Simulation summary

AgBr6InRb2 (Fm-3m); r2SCAN+rVV10; enthalpy of formation -1.3 eV/atom
BaCuF4 (Cmc21); r2SCAN+rVV10; enthalpy of formation -3.1 eV/atom
F6Hg4S (Fd-3m); r2SCAN; enthalpy of formation -1.4 eV/atom
Li2IrAl (F-43m); PBE; enthalpy of formation -0.5 eV/atom
Na2Ni2O5Ti (Pm); r2SCAN+U; enthalpy of formation -2.0 eV/atom
Pb3HfZr2O9 (Cmmm); PBEsol; enthalpy of formation -2.5 eV/atom
Ac2AgGa7 (P-4m2); r2SCAN; enthalpy of formation -0.5 eV/atom
Ni4P2Sc (P42/mnm); r2SCAN; enthalpy of formation -0.9 eV/atom